Compound & Symmetry & Theory & Optical birefringence & Real part of the refractive index & lab value \\
\hline
Ti$_2$PoO$_6$ & C2 & HSE06, of the electrons alone, at long wavelengths & 0.059 & 2.346 & - \\
B1 ZnO & - & B3LYP, of the electrons alone, at long wavelengths & 0.000 & 2.116 & ZnO (P63mc): refractive index 2.02 (average, white pigment); ZnO (zincite, P63mc): size of the birefringence 0.016 (at 589 nm, uniaxial positive) \\
tetragonal β-Bi$_2$O$_3$ & - & r²SCAN, of the electrons alone, at long wavelengths & 0.027 & 2.391 & Bi2O3 (monoclinic, P21/c): refractive index 2.45 (at 589 nm, only one index listed) \\
CaRe2O8 & P213 & r²SCAN, of the electrons alone, at long wavelengths & 0.000 & 1.552 & - \\
NbCuO$_3$ & C2/m & HSE06, of the electrons alone, at long wavelengths & 0.142 & 2.141 & - \\
Hg$_4$MgS$_5$ & I$\bar{4}$m2 & r²SCAN, of the electrons alone, at long wavelengths & 0.177 & 2.884 & - \\
CaAs2O6 & P-31m & PBE0, of the electrons alone, at long wavelengths & 0.160 & 1.785 & refractive index 1.635 (at 589 nm, greatest principal value) \\
CuPbAsO$_4$ & P$\bar{1}$ & r²SCANh, of the electrons alone, at long wavelengths & 0.084 & 1.993 & - \\